Calculated properties

Calculations on orthorhombic Cl3EuRb (Pnma, #62) with r²SCAN+rVV10 yield a Js of 0.51 T.

With r²SCAN+U, we obtain for triclinic Ba2CoF6 (P-1, #2) a specific heat capacity at constant volume cV (T = 298 K) of 0.453 J g⁻¹ K⁻¹.

With GFN1-xTB (tight binding), we obtain for tetragonal Al2As5Ga2In (I-4m2, #119) (+3% uniaxial strain parallel to [110]) a lowest q = 0 optical phonon frequency ν_opt (minus sign if imaginary) of 30.00 cm-1.

With DFT-r2SCAN, we obtain for monoclinic Ga2TiV3 (C2/m, #12) an E_form of -0.27 eV atom⁻¹.

With DFT-r2SCAN, we obtain for cubic Al2CuS4 (Fd-3m, #227) a cell volume per atom of 17.3 Å³ per atom.

With r²SCAN+D3(BJ), we obtain for a neutral Se-on-Te antisite (site 2 of 3) in trigonal Pt2Se5Ta2Te3 (P3m1, #156) (pure-element reservoirs, 36-atom supercell) a formation enthalpy of -0.67 eV.

With r²SCAN+rVV10 shifted to the HSE06 gap, we obtain for orthorhombic F6Ir an optical absorption edge at 1 μm⁻¹ (direct transitions only) of 3.01 eV, a calculated excess of the optical onset over the energy gap of 0.03 eV, an optical absorption edge at 10 μm⁻¹ (direct transitions only) of 3.11 eV, an optical absorption coefficient for vertical transitions at a wavelength of 589 nm of 0.00 per μm and a theoretical maximum power conversion efficiency of a 0.5 μm thick solar cell from direct absorption of 3.1 %.

With DFT-r2SCAN, we obtain for the (10-10) facet of hexagonal AlIrTh (P-62m, #189) (top layer Th, then Ir) a surface energy of 1.60 J m⁻².

Calculations on hexagonal In3Mg3PdPt2 (P-62m, #189) with DFT-r2SCAN yield a Mg-site Vzz of -0.78 ×10²¹ V/m², a Mg quadrupolar asymmetry parameter ηQ of 0.70, an absolute value of eQV_zz/h at the magnesium nucleus of 3.77 MHz, a highest Mg NQR frequency of 1.05 MHz, a Pd-site Vzz of 5.34 ×10²¹ V/m² and a Pd quadrupolar asymmetry parameter ηQ of 0.00.

With r²SCAN+rVV10, we obtain for monoclinic BrInTe (P21/c, #14) (300 K) a 50% thermal conductivity accumulation frequency at 100 nm grain size of 26 cm-1 and a 90% thermal conductivity accumulation frequency at 100 nm grain size of 69 cm-1.

With vdW-DF-cx, we obtain for rhombohedral Ga7P4Sb3 (R3m, #160) a calculated E_gap of 0.00 eV.

With r²SCAN+rVV10, we obtain for Ba2BiSe4 (Pbam) a minimum Bi–Se interatomic distance of 2.82 Å and a minimum Ba–Se interatomic distance of 3.22 Å.